Computed values

With r²SCAN, we obtain for Zr4Pd2In5 in P2/m an elastic constant (C44) of 54.9 GPa, an elastic constant (C55) of 49.9 GPa, an elastic constant (C66) of 62.3 GPa, an elastic constant (C15) of -5.4 GPa, an elastic constant (C25) of 4.2 GPa and an elastic constant (C35) of 0.8 GPa. Calculations on CdC7H2O6·3H2O in P1 with r²SCAN yield an elastic constant (C44) of 20.8 GPa, an elastic constant (C55) of 15.9 GPa, an elastic constant (C66) of 22.3 GPa, an elastic constant (C14) of 2.1 GPa, an elastic constant (C15) of 5.2 GPa and an elastic constant (C16) of -23.1 GPa.